{"formula": "4H-SiC", "sg": "P63mc", "case": "Ti on Si's site next to interstitial H", "xc": "HSE", "association energy (Fermi energy at the valence band edge, > 0 is attractive) [eV]": 0.91, "association energy (Fermi energy at mid-gap, > 0 is attractive) [eV]": 0.91, "association energy (Fermi energy at the conduction band edge, > 0 is attractive) [eV]": 0.65, "association energy (neutral pair from neutral constituents, > 0 is attractive) [eV]": 1.13}
{"formula": "ordered Na₀.₇₅Li₀.₂₅GaSi₂O₆", "sg": "P2, monoclinic", "xc": "HSE", "formation energy from the elements [eV atom⁻¹]": -2.57}
{"formula": "CaLa₂ZrO₆", "sg": "R-3, rhombohedral", "xc": "r²SCAN", "shear elastic modulus [GPa]": 57.4, "E [GPa]": 145, "Poisson's ratio": 0.27, "crystal density [g/cm3]": 5.64, "bulk modulus under hydrostatic loading [GPa]": 98.8, "universal anisotropy index A^U": 0.58}
{"formula": "ordered ScSe₀.₅S₀.₅", "sg": "P6₃/mmc, hexagonal", "case": "neutral V(S) defect, 32-atom cell, chemical potentials of the pure elements", "xc": "SOGGA", "remark": "doubtful: it includes the strain energy of another functional's geometry", "defect formation enthalpy ΔHf [eV]": 4.73}
{"formula": "caesium arsenide", "sg": "P6₃cm, hexagonal", "xc": "revPBE+D3", "calculated energy band gap [eV]": 0.15}
{"formula": "matlockite-type bismuthyl chloride", "xc": "r²SCAN", "r2SCAN-calculated ε_inf": 5.42}
{"formula": "Sr₂MnZrO₆", "sg": "Fm-3m, cubic", "case": "(311) face, top layer SrO₂ (out of SrO₃), then Zr, from the bulk band edges", "xc": "HSE", "surface EA [eV]": 3.07}
{"formula": "SrB₂C₂", "sg": "I4/mcm, tetragonal", "xc": "r²SCAN", "electron eff. mass (ab plane) [mₑ]": 0.68, "electron effective mass along [001] [mₑ]": 1.4}
{"formula": "Na₂SrP₄O₁₂", "sg": "P4/nbm, tetragonal", "case": "at 300 kelvin", "xc": "r²SCAN", "thermal diffusivity due to phonons [mm²/s]": 0.96, "constant-volume volumetric heat capacity ρc_v [MJ/(m³ K)]": 2.15}
{"formula": "ordered LiZr₀.₅Ti₀.₅RhSn", "sg": "P-4m2, tetragonal", "xc": "r²SCAN", "formation energy from the elements [eV atom⁻¹]": -0.77}
{"formula": "ordered Mg₀.₈Cd₀.₂S", "sg": "R3m, rhombohedral", "case": "(11-20) face", "xc": "r²SCAN", "surface ionization potential (IP) [eV]": 6.35}
{"formula": "Y₂IrAuC", "sg": "P4/mmm, tetragonal", "xc": "r²SCAN", "shear elastic modulus [GPa]": 62.6, "E [GPa]": 162, "Poisson's ratio": 0.29, "crystal density [g/cm3]": 10, "bulk modulus under hydrostatic loading [GPa]": 123, "universal anisotropy index A^U": 1.9}
{"formula": "LiBe₄P₃", "sg": "Cm, monoclinic", "xc": "r²SCAN", "volume [Å^3/atom]": 13.5}
{"formula": "CaAg2S2", "sg": "P-3m1", "case": "(11-20) surface, 4.1 Å film", "xc": "DFT-LDA", "surface EA [eV]": 3.93}
{"formula": "ZrTe₂Se", "sg": "P2₁/m, monoclinic", "case": "(001) face", "xc": "r2SCAN+D4", "surface formation energy [J/m²]": 0.14}
{"formula": "Hf6CrAl2", "sg": "P-62m", "xc": "r2SCAN + SOC", "MAE density [MJ/m³]": 1.01, "anisotropy energy E_ani [meV per magnetic atom]": 1.1}
{"formula": "La₂Au₃Al", "sg": "Fmmm, orthorhombic", "xc": "r²SCAN", "ε2^inter(0.5 eV)": 83, "ε2^inter(0.75 eV)": 56, "ε2^inter(1 eV)": 34, "ε2^inter(1.25 eV)": 24, "ε2^inter(1.5 eV)": 20, "ε2^inter(2 eV)": 11}
{"formula": "F-43m HfPdSn(100) with a Pa-3 PdAs₂(100) overlayer", "xc": "r2SCAN+rVV10 with HSE06 band edges", "remark": "this method failed a lab check: a barrier's change between two metals on one substrate", "electron barrier height [eV]": 0.12, "hole barrier height [eV]": 0.46}
{"formula": "La2Cu2O5", "sg": "Pbam", "case": "(110) surface, ending in half a plane of O over La", "xc": "r²SCAN", "surface formation energy [J/m²]": 1.24}
{"formula": "La₅InTe₈", "sg": "I-4, tetragonal", "xc": "r2SCAN+rVV10", "E above hull [meV/atom]": 20, "crystal binding energy relative to isolated atoms [eV atom⁻¹]": 4.84, "crystal density [g/cm3]": 6.65, "formation energy per atom including spin-orbit coupling [eV atom⁻¹]": -1.699}
{"formula": "Ba₂AuHfSe₅", "sg": "Cmc2₁, orthorhombic", "xc": "r2SCAN+rVV10", "shear elastic modulus [GPa]": 18.5, "E [GPa]": 48.6, "Poisson's ratio": 0.31, "crystal density [g/cm3]": 6.90, "bulk modulus under hydrostatic loading [GPa]": 40.4, "universal anisotropy index A^U": 2.2}
{"formula": "Ra₇BaPd₂Te₂", "sg": "P3m1, trigonal", "xc": "r2SCAN+rVV10", "volume [Å^3/atom]": 52.5}
{"formula": "CsReCl₆", "sg": "R-3, rhombohedral", "xc": "r2SCAN+rVV10", "ħω_p [eV]": 0.87, "root-mean-square Fermi velocity [×10⁵ m/s]": 1.36, "resistivity–mean free path product (ρλ) [×10⁻¹⁶ Ω m²]": 94.0, "lowest Drude plasma frequency [eV]": 0.69, "maximum plasma frequency [eV]": 0.95, "resistivity scaling figure of merit ρλ for the best axis [×10⁻¹⁶ Ω m²]": 81.3}
{"formula": "CaCoF4", "sg": "I4/mcm", "xc": "r2SCAN+U", "largest on-site spin moment (sphere-integrated) [μB]": 2.63, "mean spin-splitting energy over the uppermost 1 eV of the occupied bands [eV]": 0.043, "average spin splitting within 1 eV above the conduction band minimum [eV]": 0.023, "energy difference E_non-AM − EAM between the most stable non-altermagnetic and altermagnetic orders [meV per magnetic atom]": -0.1}